DFT-PBEsol predicts that Ca2 Mn1 N3 in P1̄, #2 has a net magnetic moment μ of 0.0 Bohr magnetons per atom. DFT (r2SCAN) gives C1 S2 Sc3 in C2/m, #12 a ρλ along the worst axis of 23.7 ×10⁻¹⁶ Ω m². DFT (r2SCAN) gives the Ir1 Ti2 V1(011) surface in Ama2, #40 (Ti termination above TiVIr) an E_vac − EF of 3.5 eV. r2SCAN+SOC predicts that ordered W₀.₇₅Mo₀.₂₅SeS in P3m1, #156 (remark: The undoped crystal's own electrons and holes change the coefficient by 10 μV/K or more up to 10¹⁹ per cm³ at 900 K, and the second set's often at heavier doping and lower temperature too. Those values hang on the gap, and on giving electrons and holes the same relaxation time. r2SCAN usually makes a gap too narrow. HSE06 gives these bands a gap of 0.95 eV) has an undoped electrical conductivity over relaxation time at 600 K of 0.0051 ×10¹⁸ per Ω m s and an undoped electrical conductivity over relaxation time at 900 K of 0.090 ×10¹⁸ per Ω m s. r2SCAN+U predicts that Cd1 Np1 O6 Sr2 in P2₁/c, #14 has a maximum spin moment within an atomic sphere of 1.05 μB, a mean spin splitting ⟨ΔEs⟩ of the filled bands (topmost 1 eV) of 0.015 eV, a splitting between spin-up and spin-down bands averaged over the bottom 1 eV of empty states of 0.007 eV and an energy of the lowest competing magnetic order relative to the lowest altermagnetic order of -0.1 meV per magnetic atom. DFT (LDA) gives Ni1 P1 Si1 in F4̄3m, #216 a minimum optical phonon frequency ω_min at the Γ point (imaginary modes negative) of 228.0 1/cm. r2SCAN+rVV10 predicts that the MgCl₂·H₂O(100) surface in Pnma, #62 (Cl termination above H, from the bulk band edges) has a valence band maximum below the vacuum level of 7.9 eV. r2SCAN with HSE06's shift predicts that amorphous Zn61Sn19In11Ga9 oxide (remark: a learned potential made the glass) has an index of refraction (n) for 633 nm light of 2.051. r2SCAN+U+rVV10 gives MnCl2·2H2O in C2/m a ΘCW of -14 K. Experiment gives it a Curie-Weiss temperature of -7.5 K (monoclinic). DFT (LDA) predicts that C2 Ta1 Zr1 in P3̄m1, #164 has an average DOS within approximately ±0.4 eV of the Fermi level of 0.256 states/eV per atom. DFT (r2SCAN) predicts that As_Ga (q = 0) (site 3 of 6) in Al1 As6 Ga6 Sb1 in R3m, #160 (42-atom host supercell, chemical potentials taken from the elemental phases) (remark: doubtful: it includes the strain energy of another functional's geometry) has a formation energy E_f of 2.3 eV. r2SCAN+rVV10 predicts that glassy Si₂₆.₈B₁₂O₄₀.₄N₂₀.₈ (remark: a learned potential made the glass; the cells have voids) has a longitudinal sound velocity of 6.89 km/s and a shear wave velocity of 3.90 km/s. DFT (r2SCAN) predicts that Fe1 Ta1 Zr2 in P4mm, #99 has a ΔEf of 0.0 eV per atom. r2SCAN+rVV10 with HSE06 band edges gives the ML gallium selenide/molybdenum(110) interface (remark: this method failed a lab check: a barrier's change between two contacts, against spectra) a φBn of 0.974 eV and a φBp of 2.01 eV. hybrid DFT (HSE06) predicts that Ge1 Hf2 in I4/mcm, #140 (+0.5% uniaxial strain parallel to [110]) has a minimum optical phonon frequency ω_min at the Γ point (imaginary modes negative) of 78.28 1/cm. r2SCAN+rVV10 gives Ag1 Cu1 Te3 Zr1 in C2/m, #12 an EFG tensor eigenvalue Vzz for Ag of -7.63 ×10²¹ V/m², an EFG asymmetry parameter η at the Ag site of 0.04, an EFG tensor eigenvalue Vzz for Cu of 3.34 ×10²¹ V/m², an EFG asymmetry parameter η at the Cu site of 0.32, an absolute value of eQV_zz/h at the copper nucleus of 17.8 MHz and a maximum copper nuclear quadrupole resonance (NQR) frequency of 9.04 MHz. r2SCAN+U+rVV10 predicts that Mn3 O8 Pt1 in R3̄m, #166 (T = 600 K) has an ω at 50% κph accumulation of 92 1/cm and an ω at 90% κph accumulation of 248 1/cm. hybrid DFT (HSE06) gives Bi4Te5S in Cm a theoretical direct gap Eg^dir of 0.85 eV and a theoretical band gap including spin-orbit coupling of 0.00 eV. MACE-MPA-0 (machine-learned potential) gives RhNiAl2 in Fm-3m an incompressibility of 181 GPa. r2SCAN with HSE06 band edges gives AlGaAs₂(001) with a thallium overlayer (remark: this method failed a lab check: a barrier's change between two contacts on one III–V crystal; this method failed a lab check: a barrier's change between two nitrides or other such compounds on Si or Ge) a φBn of 1.16 eV and a φBp of 0.57 eV. DFT (r2SCAN) gives Al8 Sr3 in Immm, #71 a width of the energy window where the principal components of Re ε differ in sign of 0.14 eV, a CIELAB chroma of 2, a L* of 80, an a* of -2, a CIE 1976 colour parameter b* of -1 and a smallest principal plasma frequency ħω_p of 1.65 eV. DFT (r2SCAN) predicts that Mg3WIr4 in P4/mmm has a shear modulus μ of 107 GPa, an elastic modulus (E) of 272 GPa, a Poisson ratio (ν) of 0.27, a density of 14.4 g/cc, a K of 198 GPa and a universal anisotropy factor AU of 0.36. r2SCAN+U gives a randomly mixed alloy of Mn₀.₅V₀.₅O₂ in Pnma, #62 a cell volume per atom of 10 A^3/atom. DFT (r2SCAN) gives Hf5 N2 Zr2 in C2/m, #12 an a-axis lattice constant of 10.27 angstrom, a b-axis length of 4.437 angstrom and a length of lattice vector c of 7.255 angstrom.